In3Ga2P5 in Cm by r2SCAN -> unit-cell volume 469.1 Å³, number of formula units Z 2
YTi2Pt2 in #139 by r2SCAN -> unit-cell volume 197.9 Å³, number of formula units Z 2, volume per atom 19.79 Å³
Ti2Te3 in #148 by r²SCAN+rVV10 -> unit-cell volume (hexagonal axes, Z = 6) 753.9 Å³
TiNiAl2 in #123 by LDA -> unit-cell volume 53.34 Å³, number of formula units Z 1, volume per atom 13.34 Å³
Li10Lu10O19 in #3 by r2SCAN -> unit-cell volume (78 atoms) 955.5 Å³
Zn2GaSc3O8 in Cm by LDA -> unit-cell volume 318.2 Å³, number of formula units Z 2, volume per atom 11.37 Å³
LiMn2(PO4)2 in P21 by r²SCAN+U -> unit-cell volume 292.2 Å³, number of atoms in the cell 26, volume per atom 11.24 Å³
CsRbO8BrCl in #160 by r2SCAN -> unit-cell volume (hexagonal axes) 677.4 Å³, number of formula units Z 3
Ba2ZrTiO6 in #225 by rigid-ion Morse (force field) -> unit-cell volume 548.4 Å³, number of formula units Z 4
tetraindium tritelluride (In4Te3) in #58 by r2SCAN -> unit-cell volume 928.8 Å³, number of formula units Z 4
Co4Ni4PtAl in Cmmm by r2SCAN -> unit-cell volume 227.4 Å³, number of atoms in the cell 20
Ga7P6Sb in #160 by HISS -> unit-cell volume (hexagonal axes, Z = 3) 885.3 Å³